Calculated properties

Task: estimate the MVS result for a sheet of GaSe (two layers, turned 180°, Se over Se).
Answer: ionization potential (IP) 6.2 eV

Q: What does DFT (r2SCAN) give for AlCNbZr in P6_3mc?
A: The optical reflectivity R at 450 nm is 50 %, the optical reflectivity R at 550 nm is 45 %, the optical reflectivity R at 633 nm is 46 % and the optical reflectivity R at 650 nm is 46 %.

Task: estimate the DFT (r2SCAN) result for Sr3PdZn in P21/m.
Answer: density of states at the Fermi level 0.83 per eV per atom

Task: estimate the r2SCAN+rVV10 result for AlAuBa2 in R3m.
Answer: ρλ figure of merit along the worst transport axis 49.9 ×10⁻¹⁶ Ω m² and current spin polarization -5 %

Task: estimate the r2SCAN+rVV10 result for Li7O9Zr2 in Cm.
Answer: E_form -2.5 eV per atom

Task: estimate the DFT (r2SCAN) result for CoNi2Si in P2_1/m.
Answer: computed band gap 0.0 eV

Q: What does DFT (PBEsol) give for NbWMo4 in Cmmm?
A: The average volume per atom is 16 Å³ per atom.

Q: What does r2SCAN+rVV10 give for cubic V3Si(110)/cubic ZnSe(110)?
A: The shortest interatomic distance across the interface is 2.38 angstrom and the interface dipole potential step ΔV is -0.44 eV.

Q: What does DFT (r2SCAN) give for Fe8Ti3Y in R3m?
A: The main component Vzz of the EFG tensor at Y is -0.24 ×10²¹ V/m² and the quadrupole asymmetry parameter for yttrium is 0.00.

Q: What does MACE-MPA-0 (machine-learned potential) give for Sb2TiW5 in P-4m2?
A: The lowest zone-center optical phonon frequency (negative if imaginary) is 58.07 1/cm.

Task: estimate the DFT (r2SCAN) result for SrAgZn2 in R3m.
Answer: ρλ figure of merit along the worst transport axis 28.0 ×10⁻¹⁶ Ω m²

Task: estimate the DFT (r2SCAN) result for Sc2AsSe in R-3m (on the lattice of Sc2AsS).
Answer: phonon contribution to the basal-plane electrical resistivity at 300 K 14.71 μΩ-cm, 300 K lattice-scattering resistivity along c 16.38 μΩ-cm, λe-ph 0.269 and conduction-electron mean free path at 300 K 9.430 nm

Q: What does DFT (r2SCAN) give for AgCu3Mo2Ta2 in P4mm?
A: The average DOS within approximately ±0.2 eV of the Fermi level is 0.783 states/eV per atom.

Task: estimate the Meep, on r2SCAN with the gap of HSE06 result for Rb3S4ScSe2Y2 in P-3m1.
Answer: wire-grid polarisation extinction ratio for 193 nm light 30.0 dB and wire-grid transmittance T at λ = 193 nm 31 %

Task: estimate the DFT (r2SCAN) result for NiPt2Ru in Pmmm.
Answer: mean Ni Bader volume 10.3 Å³, mean Ru Bader volume 13.2 Å³ and mean Pt Bader volume 16.0 Å³

Experiment gives Ga2O3 (C2/m) a thermal conductivity of 21 W/(m K) (β).
Task: estimate the Boltzmann equation in r2SCAN result for β-Ga2O3.
Answer: wave-like tunneling fraction of the lattice thermal conductivity at 300 K from the Boltzmann transport equation with r2SCAN 1.76 %, anisotropy factor κ_lat(max)/κ_lat(min) at T = 300 K from the BTE with the r2SCAN meta-GGA 1.65, lowest directional κL at 300 K (r2SCAN, phonon BTE) 13.47 W/m·K, average phonon linewidth-to-frequency ratio at 300 K from the Boltzmann transport equation with r2SCAN 1.33 % and orientationally averaged κ_lat at 300 K from r2SCAN 17.5 W/m·K

Task: estimate the r2SCAN+U+rVV10 result for RbGeVBr6 in P312.
Answer: formation energy relative to the convex hull 75 meV atom⁻¹ and density 3.72 g/cm³

Task: estimate the PBEsol+DMFT result for Cd2Fe3Si in R-3m (+2.4% biaxial strain in the (0001) plane).
Answer: largest screened d-shell local moment in the paramagnetic phase 1.987 μB, maximum equal-time d-shell moment 2.380 μB and mass enhancement m*/m 5.334

Task: estimate the DFT (r2SCAN) result for P2Pd2Ta in P-3m1.
Answer: average volume per atom 16 Å³ per atom

Task: estimate the DFT (r2SCAN) result for O2Sm2Te in I4/mmm.
Answer: αe 5.04, electron-polaron binding energy Eb 183 meV, m*_pol (electron) 14 m0, hole–LO-phonon Fröhlich coupling αh 2.03, polaron binding energy Ep (holes) 70 meV and polaron effective mass mp* (holes) 0.89 m0

Task: estimate the DFT (r2SCAN) result for Au2Ba8InRh in P2/m.
Answer: main component Vzz of the EFG tensor at Rh -2.28 ×10²¹ V/m², main component Vzz of the EFG tensor at In 11.0 ×10²¹ V/m², quadrupole asymmetry parameter for indium 0.88, size of the In NMR quadrupolar coupling CQ 205 MHz and highest In NQR frequency 31.9 MHz

Q: What does r2SCAN+SOC give for holes in HfRu2Si in Fm-3m (remark: The undoped crystal's own electrons and holes change the coefficient by 10 μV/K or more up to 10¹⁹ per cm³ at 600 K and up to 10¹⁹ at 900 K, and the second set's often at heavier doping and lower temperature too. Those values hang on the gap, and on giving electrons and holes the same relaxation time. HSE06 gives these bands a gap of 0.80 eV)?
A: The maximum power factor per unit relaxation time (PF/τ) at 300 K is 4.7 ×10¹⁰ W/(m K² s), the maximum power factor per unit relaxation time (PF/τ) at 600 K is 14 ×10¹⁰ W/(m K² s) and the maximum power factor per unit relaxation time (PF/τ) at 900 K is 25 ×10¹⁰ W/(m K² s).

Task: estimate the hybrid DFT (HSE06) result for Br4Cs4FrH in I4/m (remark: without LO-TO splitting).
Answer: highest optical phonon frequency at Γ 375 1/cm

Q: What does r2SCAN+rVV10 give for C12H12CoN10O10S2 in P-1?
A: The second-order elastic constant C24 is 3.4 GPa, the second-order elastic constant C25 is -8.5 GPa, the second-order elastic constant C26 is 0.9 GPa, the second-order elastic constant C34 is 0.6 GPa, the second-order elastic constant C35 is 0.3 GPa and the second-order elastic constant C36 is 0.3 GPa.

Task: estimate the hybrid DFT (HSE06) result for O9Sr3Ti2Zr in P-3m1 (remark: doubtful: it includes the strain energy of another functional's geometry).
Answer: E_form -3.4 eV per atom

Task: estimate the r2SCAN+SOC result for BiFS in Pnma.
Answer: 900 K conductivity-to-relaxation-time ratio (undoped) 0.00037 ×10¹⁸ per Ω m s

Q: What does DFT (LDA) give for AsLa4P2Se in P2/m?
A: The average DOS within approximately ±0.2 eV of the Fermi level is 0.265 states/eV per atom.

Task: estimate the r2SCAN+D3(BJ) result for MoNb2S8Zr in Imm2.
Answer: E_form -1.2 eV per atom

Q: What does DFT (r2SCAN) give for CuSb in P2_1/m?
A: The average DOS within approximately ±0.2 eV of the Fermi level is 0.397 states/eV per atom and the average band velocity magnitude at EF is 9.874 10⁵ m/s.

Q: What does TM give for tetragonal Pt2Si?
A: The average DOS within approximately ±0.4 eV of the Fermi level is 0.273 states/eV per atom.

Q: What does DFT (r2SCAN) give for Au4MnPd4 in I4/mmm?
A: The unscreened free-electron (Drude) plasma energy is 6.00 eV, the minimum unscreened plasma energy over polarizations is 5.67 eV, the first (lowest) plasmon energy is 23.12 eV, the plasmonic quality factor −ε1/ε2 at 633 nm is 0.31, the percentage of solar radiation absorbed by an opaque slab is 36 % and the T_lum (film thickness 10 nm) is 27 %.

Q: What does DFT (r2SCAN) give for the (110) surface of W5Ge3 in I4/mcm (ending in half a plane of Ge over W2Ge)?
A: The vacuum work function is 4.7 eV.